Computed values

A vacant Ag site in Ga2Ag2TeSe3 [C2] (under the most favorable growth conditions for the defect) was studied in r2SCAN+rVV10 with HSE06 band edges, where its formation energy with the Fermi level at midgap equals 0.14 eV. Within r2SCAN shifted to the HSE06 gap, Sr2Sn [Pnma] is found to have a calculated offset of the absorption onset above the band gap of 0.23 eV, a photon energy at which the direct absorption coefficient reaches 10 μm⁻¹ of 1.46 eV, an optical absorption coefficient for vertical transitions at a wavelength of 589 nm of 64 per μm and a theoretical maximum power conversion efficiency of a 0.5 μm thick solar cell from direct absorption of 15.7 %. Pd2SeBr2 [I4_1/amd] was studied in r2SCAN+rVV10, where its electron density-of-states effective mass equals 3.1 m₀, its effective density of states at the conduction band edge at room temperature equals 1.3e+20 per cm³, its ΔE to next CB equals 0.77 eV, its effective mass of a hole (m*h) equals 0.85 m₀, its hole DOS mass mdh equals 1.7 m₀ and its effective valence band density of states (300 K) equals 5.6e+19 per cm³. InGaAlN3 [Cm] was studied in SevenNet-0 (machine-learned potential), where its θD from elastic constants equals 546.1 K. Within r2SCAN, SmPdP [P63/mmc] is found to have a P-site Vzz of -2.72 ×10²¹ V/m² and an electric field gradient asymmetry η at the phosphorus nucleus of 0.00. SnNbRu2 [I4/mmm] was studied in r2SCAN, where its E_form equals -0.31 eV atom⁻¹. SrPbSe2 [R-3m] (on the lattice of CaPbSe2) was studied in HSE12, where its calculated minimum vertical band gap equals 2.307 eV. Within r2SCAN, HfMoAl [Pnma] is found to have a partial DOS of Hf 5d states at EF per eV and Hf atom of 0.61, a partial DOS of Mo 4d states at EF per eV and Mo atom of 0.57 and a partial DOS of Al 3p states at EF per eV and Al atom of 0.22. TcAgLiF6 [P-31c] was studied in r2SCAN, where its E_form equals -2.37 eV atom⁻¹. Within r2SCAN, Sc6Te2S [C2/m] is found to have a total magnetic moment per atom of 0.00 μB/atom. Within r2SCAN+rVV10 shifted to the HSE06 gap, Tm2PbSe4 [Pnma] (remark: 4f levels left out) is found to have a calculated offset of the absorption onset above the band gap of 0.42 eV, a photon energy at which the direct absorption coefficient reaches 10 μm⁻¹ of 3.29 eV, an optical absorption coefficient for vertical transitions at a wavelength of 589 nm of 0.00 per μm and a theoretical maximum power conversion efficiency of a 0.5 μm thick solar cell from direct absorption of 3.8 %. Ca2BaCs3I9 [P-3m1] was studied in r2SCAN+rVV10, where its energy above the convex hull equals 68 meV atom⁻¹, its E_coh equals 3.31 eV atom⁻¹, its density ρ equals 3.90 g cm⁻³ and its formation energy with SOC equals -1.819 eV atom⁻¹. a hexagonal PbI2 (0001) [4H polytype]/chalcopyrite-type CuPN2 (100) stack was studied in r2SCAN+rVV10, where its interfacial work of separation equals 0.206 J/m^2, its shortest interatomic distance across the interface equals 2.54 Å and its interface dipole Δ equals -0.865 eV. an orthorhombic NiSi (001)/orthorhombic PtSi (101) stack was studied in r2SCAN+rVV10, where its interfacial work of separation equals 2.79 J/m^2, its shortest interatomic distance across the interface equals 2.29 Å and its work function difference (film minus the substrate) equals -0.460 eV. Ca2Rh3P2 [C2/m] was studied in r2SCAN, where its imaginary part of the interband dielectric function at 3 eV equals 10 and its imaginary part of the interband dielectric function at 5 eV equals 5.4. Within r2SCAN+rVV10, a trigonal GeO2 (10-10)/trigonal AlPO4 (10-10) stack is found to have a shortest interatomic distance across the interface of 1.70 Å. Within HSE06, a Ga substitutional on Si in amorphous Si2N2O (remark: this method failed its lab check in oxides; a learned potential made the glass; the carrier often lies away from the defect) is found to have a σ[ε(0/-1)] over sites, level referenced to the VBM of 0.30 eV and a σ[ε(-1/-2)] over sites, level referenced to the VBM of 0.52 eV. In experiments on CO2 (cubic), the refractive index is 1.4 (at 589 nm, solid CO2). Within G0W0+BSE, carbon dioxide [P4_2/mnm] is found to have an EB of the lowest-lying direct exciton of 4.611 eV and a refractive index n at 589 nm with electron-hole interaction of 1.479. Within r2SCAN+rVV10, C10H14Cl6Ga2S2 [C2/c] is found to have a Ga 4s electron count per atom (filled states) of 0.9, a barycentre of the filled part of the Ga 4s band referenced to the valence band edge Ev of -8.07 eV, a Ga 4p electron count per atom (filled states) of 1.5, a C 2p electron count per atom (filled states) of 3.2, a H 1s electron count per atom (filled states) of 0.6 and a barycentre of the filled part of the H 1s band referenced to the valence band edge Ev of -4.96 eV. amorphous Hf-Al-Sr-O (cation ratio Hf:Al:Sr = 54:23:23) was studied in r2SCAN+rVV10 (remark: a learned potential made the glass), where its high-frequency relative permittivity (ε∞) equals 3.62 and its εs equals 15.1. Within r2SCAN, BiSn4Au3Sr2 [P-4m2] is found to have an average volume per atom of 27.2 A^3/atom. PbB2SnO6 [R-3] (+1% uniaxial strain along [0001]) was studied in HSE06+BSE, where its EB of the lowest-lying direct exciton equals 0.659 eV, its energy of the lowest optically active exciton equals 4.852 eV and its refractive index n at 589 nm with electron-hole interaction equals 2.073. a sillenite Bi12GeO20 (100)/eulytite-type Bi4Ge3O12 (100) stack, lattice match 2 was studied in r2SCAN+rVV10, where its interfacial work of separation equals 0.993 J/m^2, its shortest interatomic distance across the interface equals 1.82 Å and its interface dipole Δ equals -0.895 eV. Within RPA@r2SCAN, CuNiMg2 [Fm-3m] is found to have an E_form of -0.10 eV atom⁻¹.